Calculated properties

Task: estimate the LDA result for Mg₁₀Ag₁₂CdPb (C2/m, No. 12).
Answer: calculated band gap Eg 0.00 eV

Q: What does HSE06 give for LaY₂ScTe₄ (P2/m, No. 10)?
A: The calculated band gap Eg is 0.00 eV.

Q: What does r²SCAN+rVV10 give for BaOsCl₆ (R3̄m, No. 166)?
A: The calculated band gap Eg is 0.57 eV.

Task: estimate the HSE06 result for Rb2GdYSe4 (P-3m1).
Answer: calculated band gap Eg 2.79 eV

Q: What does HSE06 give for Na₂Mo₂O₇ (Cmce, No. 64)?
A: The calculated band gap Eg is 4.58 eV.

Task: estimate the r²SCAN+U result for Ni₅SnO₄(BO₃)₂ (Pnma, No. 62).
Answer: calculated band gap Eg 3.28 eV

Task: estimate the MS2 result for TlCaSbCl6 (P312).
Answer: calculated band gap Eg 3.32 eV

Q: What does HSE06 give for LiMnPaO₅ (C2/c, No. 15)?
A: The calculated band gap Eg is 3.29 eV.

Measurements on SiSe2 (phase not stated) find a band gap of 2.4 eV.
Q: What does CAM-B3LYP give for SiSe₂ (I4̄2d, No. 122)?
A: The calculated band gap Eg is 6.29 eV.

Task: estimate the HSE06 result for Li₂UPu₃S₆ (C2/m, No. 12).
Answer: calculated band gap Eg 0.00 eV

Q: What does HSE06 give for Li₂ScMgSnSb (P3m1, No. 156)?
A: The calculated band gap Eg is 0.00 eV.

Task: estimate the HSE06 result for MgNi₂Ga (P4/mmm, No. 123) (on the lattice of MgPd2Ga).
Answer: calculated band gap Eg 0.00 eV